{"formula": "FeCo6", "sg": "R-3", "xc": "DFT-r2SCAN", "orbital-resolved DOS at EF for Fe 3d (eV⁻¹ per Fe atom)": 0.43, "orbital-resolved DOS at EF for Co 3d (eV⁻¹ per Co atom)": 0.82}
{"formula": "Rh3As2", "sg": "P-4m2, No. 115", "xc": "DFT-r2SCAN", "remark": "metallic, and in good metals electrons carry most of the heat", "Pugh's ductility index (B/G)": 3.16, "longitudinal wave speed cL [km/s]": 5.27, "transverse wave speed cT [km/s]": 2.48, "average sound velocity [km/s]": 2.79, "Debye temperature [K]": 334, "minimum lattice contribution to the thermal conductivity [W/(m K)]": 0.92}
{"formula": "RaMnSbF", "sg": "P4/nmm, No. 129", "xc": "r²SCAN + spin-orbit coupling", "magneto-crystalline anisotropy energy density K_MCA [MJ/m³]": 0.65, "magnetocrystalline energy [meV per magnetic atom]": 0.42}
{"formula": "tetragonal Ba2ZrO4(001) on a tetragonal Zn3P2(001) substrate", "xc": "r²SCAN+rVV10 with HSE06 band edges", "valence band step from the substrate to the film [eV]": -3.44, "conduction band step from the substrate to the film [eV]": -0.000802}
{"formula": "VF2", "sg": "Pmn21, No. 31", "xc": "r²SCAN+U", "remark": "the magnetic order is undecided", "magnetic moment per atom [μB/atom]": 0.0}
{"formula": "CoNiCu3", "sg": "Imm2, No. 44", "xc": "SevenNet-l3i5 (machine-learned potential)", "atomic volume [Å³ per atom]": 11}
{"formula": "PbIn2CrF8", "sg": "P-1, No. 2", "xc": "r²SCAN+U", "magnetisation μ0M [T]": 0.25}
{"formula": "Cu2CdSnSe2S2", "sg": "C2, No. 5", "case": "S antisite on the Se site (SSe), at the allowed chemical potentials that minimize its formation energy", "xc": "r²SCAN with HSE06 band edges", "formation energy at the VBM for charge state 0 [eV]": 0.05, "formation energy at the VBM for charge state -1 [eV]": 1.71}
{"formula": "Fe3Co4Ge", "sg": "P4/mmm, No. 123", "xc": "DFT-r2SCAN", "formation enthalpy [eV per atom]": -0.2}
{"formula": "LaAgAl", "sg": "P-62m, No. 189", "xc": "DFT-r2SCAN", "orbital-resolved DOS at EF for La 5d (eV⁻¹ per La atom)": 1.11, "orbital-resolved DOS at EF for La 4f (eV⁻¹ per La atom)": 0.083, "orbital-resolved DOS at EF for Ag 4d (eV⁻¹ per Ag atom)": 0.056, "orbital-resolved DOS at EF for Al 3p (eV⁻¹ per Al atom)": 0.44}
{"formula": "YSc(BO3)2", "sg": "R-3", "xc": "DFT-r2SCAN", "Pugh's ductility index (B/G)": 2.29, "longitudinal wave speed cL [km/s]": 8.16, "transverse wave speed cT [km/s]": 4.28, "average sound velocity [km/s]": 4.79, "Debye temperature [K]": 643, "minimum lattice contribution to the thermal conductivity [W/(m K)]": 1.9}
{"formula": "ZrNi2Si2", "sg": "I4/mmm, No. 139", "xc": "DFT-r2SCAN", "remark": "without LO-TO splitting", "highest Γ-point phonon frequency [1/cm]": 492}
{"formula": "BiAlO3", "sg": "Pcca, No. 54", "xc": "DFT-r2SCAN", "atomic volume [Å³ per atom]": 13}
{"formula": "ZrNbC2", "sg": "R-3m, No. 166", "xc": "r²SCAN with the coupling to phonons", "γ (r2SCAN) [mJ/(mol K²)]": 4.67}
{"formula": "ScMgZn4", "sg": "P6/mmm, No. 191", "xc": "DFT-r2SCAN", "number of 3d electrons per scandium atom in filled states": 2.5, "Sc 3d-band center vs. EF (occupied states) [eV]": -1.63, "number of 3d electrons per zinc atom in filled states": 10, "Zn 3d-band center vs. EF (occupied states) [eV]": -7.42}
{"formula": "SrAs2O6", "sg": "P-31m", "case": "Si on As's site, in the growth that favours it most", "xc": "r²SCAN with HSE06 band edges", "formation energy at the VBM for charge state 0 [eV]": 2.16, "formation energy at the VBM for charge state -1 [eV]": 4.08}
{"formula": "CaCoGa", "sg": "P4/nmm, No. 129", "xc": "DFT-r2SCAN", "magnetic moment per atom [μB/atom]": 0.0}
{"formula": "KH", "sg": "Fm-3m, No. 225", "case": "Na incorporated on the K sublattice (NaK), at the chemical potentials of the host's decomposition phases", "xc": "r²SCAN with HSE06 band edges", "remark": "further charges may be stable", "E_form (EF at midgap) [eV]": 0.25}
{"formula": "Ba2LaNbO6", "sg": "C2/m, No. 12", "case": "K incorporated on the Ba sublattice (KBa)", "xc": "r²SCAN with HSE06 band edges", "remark": "further charges may be stable", "(+/-) CTL above the VBM [eV]": 0.96, "(+/-) CTL below the CBM [eV]": 3.62}
{"formula": "CdCON2H4Cl2", "sg": "P-1, No. 2", "case": "Cl-site vacancy (VCl), atomic position 2i: 0.29, 0.5, 0.68", "xc": "r²SCAN+rVV10 with HSE06 band edges", "zero-phonon line for hole capture in charge state -1 [eV]": 2.94, "relaxation energy E_rel (hole capture, initial charge -1) [eV]": 1.30, "mean phonon energy ħω for hole capture at q = -1 [meV]": 36, "classical activation energy for non-radiative capture of a hole by the defect with charge -1 [eV]": 0.52, "luminescence band maximum for radiative capture of a hole by the defect with charge -1 [eV]": 1.64, "300 K emission peak width (FWHM) for capture of a VBM hole by the -1 charge state [eV]": 0.66}
{"formula": "In2SiBi2", "sg": "C2/m", "xc": "mBEEF", "remark": "doubtful", "electronic density of states near the Fermi level (within about 0.2 eV) [states/eV per atom]": 0.478}
{"formula": "MnPd6Ge", "sg": "P4/mmm, No. 123", "xc": "DFT-r2SCAN", "G-modulus [GPa]": 43.9, "Young's modulus [GPa]": 121, "Poisson's ratio ν": 0.38, "mass density [g/cc]": 10.7, "bulk modulus (K) [GPa]": 168, "universal anisotropic index": 2.0}
{"formula": "FeHf2ZrN5", "sg": "Pbam, No. 55", "xc": "DFT-r2SCAN", "highest magnetic moment on any atom [Bohr magnetons]": 2.93, "magnetisation μ0M [T]": 0.00, "unsigned degree of spin polarisation at EF [%]": 0.00, "energy of the lowest non-ferromagnetic order relative to the ferromagnetic state [meV per magnetic atom]": -8}
{"formula": "Cu3In2GaSe6", "sg": "C2, No. 5", "xc": "r²SCAN shifted to the HSE06 gap", "long-wavelength refractive index": 2.98, "clamped-ion dielectric permittivity ε(∞)": 8.88, "n at 589 nm": 3.19, "birefringence Δn at long wavelengths": 0.040, "birefringence at 589 nm": 0.063, "direct absorption edge (α = 1 μm⁻¹) [eV]": 0.98}
{"formula": "La2YIn9", "sg": "P4/mmm, No. 123", "xc": "DFT-r2SCAN", "number of 5d electrons per lanthanum atom in filled states": 2.5, "La 5d-band center vs. EF (occupied states) [eV]": -2.10, "number of 4f electrons per lanthanum atom in filled states": 0.1, "La 4f-band center vs. EF (occupied states) [eV]": -1.12, "number of 4d electrons per yttrium atom in filled states": 2.3, "Y 4d-band center vs. EF (occupied states) [eV]": -2.06}
{"formula": "CaSc4Ni5", "sg": "P4/mmm, No. 123", "case": "(110) facet, 6.7-Å-thick slab", "xc": "DFT (LDA)", "electronic density of states near the Fermi level (within about 0.2 eV) [states/eV per atom]": 0.679}
{"formula": "cerussite (PbCO3)", "xc": "DFT-r2SCAN", "formation enthalpy [eV per atom]": -1.5, "measured": "formation enthalpy = -699.2 kJ/mol (cerussite, 298.15 K)"}
{"formula": "tetragonal LaOCl(001) grown on W(100) [Im-3m]", "xc": "r²SCAN+rVV10", "remark": "carriers leaked into the film; this method missed its lab check", "optical dielectric constant of the film along the surface normal": 3.95}
{"formula": "Hg7Cu", "sg": "Cmmm, No. 65", "xc": "PET-MAD-S 1.6 (machine-learned potential)", "atomic volume [Å³ per atom]": 23}
{"formula": "TlPmGeCl6", "sg": "P-31c, No. 163", "xc": "r²SCAN+rVV10 shifted to the HSE06 gap", "long-wavelength refractive index": 1.93, "clamped-ion dielectric permittivity ε(∞)": 3.72, "n at 589 nm": 1.99, "birefringence Δn at long wavelengths": 0.038, "birefringence at 589 nm": 0.046, "Abbe no.": 20}
{"formula": "Ni2SeS", "sg": "I-42d", "xc": "DFT-r2SCAN", "magnetisation μ0M [T]": 0.094, "degree of spin polarisation at the Fermi energy [%]": -5}
{"formula": "Sr2LaGa4", "sg": "Immm, No. 71", "xc": "DFT-r2SCAN", "electric field gradient Vzz at Sr [×10²¹ V/m²]": 0.53, "asymmetry parameter of the electric field gradient at Sr": 0.85, "size of the Sr NMR quadrupolar coupling CQ [MHz]": 3.92, "highest zero-field quadrupole resonance frequency of the Sr nuclei [MHz]": 0.614, "electric field gradient Vzz at La [×10²¹ V/m²]": -2.34, "asymmetry parameter of the electric field gradient at La": 0.11}